O6 Sb1 Sr1 Ta1 [P-31c] by r2SCAN => Frohlich mass (hole) 5.7 m_e, Frohlich mass (electron) 1.1 m_e
6H-ZnS [P63mc] by r2SCAN => Frohlich mass (hole) 0.86 m_e, Frohlich mass (electron) 0.20 m_e